DFT results

r2SCAN meta-GGA predicts that LaYAu in P4/nmm, No. 129 has a unit cell volume of 178.6 Å³ and a number of formula units Z of 2. PET-OMat-S (machine-learned potential) gives CuCd₂GaTe₄ in I4̄2m, No. 121 a unit cell volume (Z = 2) of 513.1 Å³. r2SCAN+D3 predicts that NbCo₂ in I4/mmm, No. 139 has a unit cell volume (6 atoms) of 79.56 Å³ and a volume per atom of 13.26 Å³. r2SCAN meta-GGA predicts that tetragonal Heusler FeRh₂Sn (remark: not the ground state) has a unit cell volume (8 atoms) of 119.8 Å³. DFT (PBEsol) predicts that Cu2PtWO6 in R-3 has a cell volume (hexagonal axes) of 315.8 Å³ and a number of formula units Z of 3. optPBE-vdW predicts that LaAlO3 in R-3 has a unit cell volume (hexagonal axes) of 383.6 Å³ and a number of formula units Z of 6. r2SCAN meta-GGA predicts that Ba₂TiVO₆ in Fm3̄m, No. 225 has a unit-cell volume (Z = 4) of 498.4 Å³ and a volume per atom of 12.46 Å³. r2SCAN+D3(BJ) gives gray Se a cell volume V (3 atoms) of 81.05 Å³. HSE06 hybrid DFT gives Ca₂IrRhN₂ in Pmmm, No. 47 a unit cell volume (Z = 1) of 98.62 Å³ and a volume per atom of 16.44 Å³. r2SCAN meta-GGA predicts that FeAl₁₅C₁₂ in R3m, No. 160 has a unit-cell volume (hexagonal axes) of 966.0 Å³, a number of formula units Z of 3 and a volume per atom of 11.50 Å³. PBE+D3(BJ) gives beta-K₂Hg₃Ge₂S₈ a conventional cell volume (Z = 2) of 774.4 Å³. HSE06 hybrid DFT predicts that TlSbS₂ in P4₁22, No. 91 has a conventional cell volume of 495.2 Å³ and a number of formula units Z of 4. DFT-LDA predicts that O3-NaScO₂ has a volume of the unit cell (hexagonal axes, 12 atoms) of 133.3 Å³. r2SCAN meta-GGA predicts that KRbCaZn2Se4 in Cm has a unit cell volume of 495.8 Å³ and a number of atoms in the cell of 18. r2SCAN meta-GGA gives Ge₂(CN₂)N₂ in Pc, No. 7 a volume of the unit cell (Z = 2) of 200.6 Å³. r2SCAN meta-GGA predicts that Hf₄CoPd in P4/mcc, No. 124 has a unit cell volume (12 atoms) of 223.7 Å³. r2SCAN meta-GGA predicts that Ga₂AlN₃ in C222₁, No. 20 has a conventional cell volume of 265.9 Å³ and a number of formula units Z of 4. HSE06 hybrid DFT predicts that SrAu2MgSn in I-4m2 has a conventional cell volume of 244.6 Å³, a number of atoms in the cell of 10 and a volume per atom of 24.46 Å³. r2SCAN meta-GGA gives CdBeS₂ in Pna2₁, No. 33 a unit-cell volume (16 atoms) of 305.8 Å³. MACE-MPA-0+D3(BJ) (machine-learned potential) predicts that Mg₂GeSiN₄ in I4̄, No. 82 has a unit cell volume of 178.9 Å³, a number of formula units Z of 2 and a volume per atom of 11.18 Å³. DFT (PBEsol) gives Ca₃Cu₃As₂Sb in P6̄2m, No. 189 a cell volume of 172.4 Å³ and a number of formula units Z of 1. MACE-MPA-0 (machine-learned potential) predicts that Li₈ZrO₆ in R3̄, No. 148 has a cell volume (hexagonal axes) of 415.8 Å³ and a number of formula units Z of 3. r2SCAN meta-GGA predicts that Ti₂N in P3̄1m, No. 162 has a unit cell volume of 109.5 Å³ and a number of atoms in the cell of 9. optB86b-vdW gives MnMo in Pm3̄m, No. 221 a unit cell volume of 26.19 Å³ and a number of formula units Z of 1.